Computed values

formula; space group; functional; result
Ca5Al2; Ibam; r2SCAN; "elastic constant (C11) 50.0 GPa; elastic constant (C12) 18.4 GPa; elastic constant (C13) 20.1 GPa; elastic constant (C22) 49.6 GPa; elastic constant (C23) 15.6 GPa; elastic constant (C33) 51.0 GPa"
hexagonal Sr7H12Br2; P-6; r2SCAN; "elastic constant (C11) 71.7 GPa; elastic constant (C12) 20.2 GPa; elastic constant (C13) 21.7 GPa; elastic constant (C33) 81.2 GPa; elastic constant (C44) 30.7 GPa"
Pd2Ga2Al; P-3m1; r2SCAN; "elastic constant (C11) 200 GPa; elastic constant (C12) 90.4 GPa; elastic constant (C13) 89.1 GPa; elastic constant (C33) 270 GPa; elastic constant (C44) 40.9 GPa; elastic constant (C14) -6.4 GPa"
Zr2MnSi2; C2/m; r2SCAN; elastic constant (C46) 0.9 GPa
orthorhombic Ti2NiRh5 intermetallic; Pbam; r2SCAN; "elastic constant (C44) 169 GPa; elastic constant (C55) 170 GPa; elastic constant (C66) 84.7 GPa"
monoclinic CaSb2F12; C2; r²SCAN+rVV10 and r²SCAN; "elastic constant (C11) 29.2 GPa; elastic constant (C12) 11.3 GPa; elastic constant (C13) 13.8 GPa; elastic constant (C22) 29.5 GPa; elastic constant (C23) 11.5 GPa; elastic constant (C33) 44.7 GPa"
cubic barium holmium niobate (Ba2HoNbO6); Fm-3m; r2SCAN; "elastic constant (C11) 305 GPa; elastic constant (C12) 76.3 GPa; elastic constant (C44) 75.0 GPa"
monoclinic cerium tungsten oxide Ce2W3O12; C2/c; r²SCAN+U; "elastic constant (C11) 122 GPa; elastic constant (C12) 33.9 GPa; elastic constant (C13) 42.4 GPa; elastic constant (C22) 107 GPa; elastic constant (C23) 45.7 GPa; elastic constant (C33) 117 GPa"
monoclinic Ru2Sr2Ge2N; C2/m; r2SCAN; elastic constant (C46) 4.8 GPa
monoclinic zirconium vanadium sulfide Zr2VS4; C2/m; r2SCAN; elastic constant (C46) -2.5 GPa
orthorhombic zinc beryllium selenide ZnBeSe2; Pna21; r2SCAN; "elastic constant (C44) 34.7 GPa; elastic constant (C55) 33.8 GPa; elastic constant (C66) 40.9 GPa"
orthorhombic bismuth cobalt iron oxide BiCoFeO5; Pbam; r²SCAN+U; "elastic constant (C44) 66.3 GPa; elastic constant (C55) 85.9 GPa; elastic constant (C66) 53.9 GPa"